DFT results

* Ca3Mo2O7 (No. 36): HSE06 bulk modulus in HSE06 158 GPa, shear modulus in HSE06 70 GPa, Young's modulus in HSE06 182 GPa
* hexagonal titanium diboride: HSE06 bulk modulus in HSE06 274 GPa, shear modulus in HSE06 280 GPa, Young's modulus in HSE06 626 GPa; vs experimental value: bulk modulus 244 GPa, shear modulus 237 GPa (ceramic), Young's modulus 530 GPa (ceramic, 298 K, approximate, sonic velocity)